Calculations on a L12 Pt3Sn(100) slab [Pm-3m] (half a plane of PtSn termination above 2 Pt) with r²SCAN yield a Δz of surface Pt (positive away from the slab center) of -0.33 Å and a Δz of surface Sn (positive away from the slab center) of -0.21 Å.